First-principles data

crystal  space group  method  result
orthorhombic Cd3Pd3Zn2  Immm, #71  PBEsol  cell volume (16 atoms) 254.2 Å³
delta-Pd2Al3  -  r²SCAN  cell volume (Z = 1) 79.50 Å³
Cu3TeI  P213  r²SCAN+rVV10  cell volume (Z = 4) 468.0 Å³
tetragonal Ga2PAs  P-4m2, #115  PBE  cell volume 177.9 Å³; number of formula units Z 2
In2TeSe5  P-3m1  r²SCAN+rVV10  cell volume 209.8 Å³; number of formula units Z 1; volume per atom 26.23 Å³
tetragonal AlBP2  P-4m2, #115  PET-OMat-S (machine-learned potential)  cell volume 64.17 Å³; number of atoms in the cell 4
orthorhombic Ca6Pt5Au  Immm, #71  MACE-MPA-0 (machine-learned potential)  cell volume (24 atoms) 517.4 Å³
naquite (FeSi)  -  PBEsol  cell volume 85.30 Å³; number of formula units Z 4